We ran DFT (r2SCAN) on tetragonal WPt₂Ni (space group I4/mmm) and found that its lowest q = 0 optical phonon frequency ν_opt (minus sign if imaginary) is 112.5 cm-1.

We ran DFT (r2SCAN) on a (101̄0)-oriented surface of hexagonal SrGaSbO (space group P6₃mc) (terminated by half a layer of Ga₂O₂, with SrSb beneath) and found that its depth of empty surface states below the conduction band minimum is 0.41 eV and its directionally averaged tensile surface stress is -0.1 N/m.

We ran hybrid DFT (HSE06) on trigonal BaIrSbO₆ (space group P312) and found that its theoretical direct band gap is 1.77 eV.

When a (010)-oriented surface of triclinic PdScF₆ (space group P1̄) (F-terminated, with 2 F beneath) is calculated with DFT (r2SCAN), the surface relaxation Δz of the outer F atoms (relative to the slab center, outward positive) is -0.16 Å.

We ran hybrid DFT (HSE06) on a (100)-oriented surface of orthorhombic InBF₄ (space group Pnma) (terminated by F (out of BF), with B (out of BF) and 2 F beneath, from the bulk band edges) and found that its VBM depth below vacuum is 8.12 eV.

We ran hybrid DFT (HSE06) on tetragonal Sr₂NiN₂ (space group I4/mmm) and found that its theoretical energy gap is 2.55 eV.

When trigonal ordered W₀.₇₅Mo₀.₂₅SeS (space group P3m1) (at 300 K) is calculated with r²SCAN+rVV10, the median speed of heat-carrying phonons along the lowest-κ direction is 1.3 km/s and the median lifetime of heat-carrying phonons along the direction of lowest thermal conductivity is 200 ps.

We ran DFT (r2SCAN) on orthorhombic Li₂Si₃O₇ (space group Pbcm) and found that its frequency ω of the strongest infrared-active mode is 1027 cm-1, its integrated molar absorption coefficient of the strongest IR band is 1124 km/mol, its sum of IR intensities is 8323 km/mol and its highest polar LO phonon frequency is 1265 cm-1.

When triclinic C₇H₁₁KO₉S (space group P1̄) is calculated with r²SCAN+rVV10, the energy offset between the first and second valence bands is 0.07 eV.

When rhombohedral C₉H₂₇Ge₄ (space group R3̄) is calculated with hybrid DFT (HSE06), the theoretical direct band gap is 5.16 eV and the theoretical band gap in the presence of spin-orbit coupling is 5.10 eV.

We ran r²SCAN+rVV10 on tetragonal Pd₅InSe₂ (space group I4/mmm) and found that its ⟨V_Bader⟩(Pd) is 16.8 Å³, its ⟨V_Bader⟩(In) is 14.4 Å³ and its ⟨V_Bader⟩(Se) is 23.2 Å³.

We ran DFT (r2SCAN) on monoclinic Co₃Ni (space group P2₁/m) and found that its Co 3d PDOS at EF (states/eV/Co atom) is 0.54 and its Ni 3d PDOS at EF (states/eV/Ni atom) is 0.49.